Calculated properties

r²SCAN run on LiN3Zn4 [Cm, monoclinic] finished: magnetic moment = 0.00 μB per formula unit
r²SCAN run on Au4LiMnZn2 [P4/mmm, tetragonal] (remark: not the ground state) finished: total spin moment = 4.28 μB per formula unit
r²SCANh run on YCoHfN3 [Pmmn] finished: net moment = 0.00 μB/formula unit
r²SCAN run on Fe7Ni2Y3 [R-3m, rhombohedral] finished: total spin moment per formula unit = 15.98 μB
r²SCAN run on Ca2F8NaPu [I4/mmm, tetragonal] finished: net magnetic moment = 5.00 μB/formula unit
HSE run on AlCOSc [R-3m, rhombohedral] finished: total magnetic moment = 0.00 μB/formula unit
r²SCAN run on TiFeGe [Pnma] finished: net magnetic moment = 2.03 μB/formula unit
r²SCAN+rVV10 run on CeThN2 [R-3m] finished: net moment per formula unit = 0.00 μB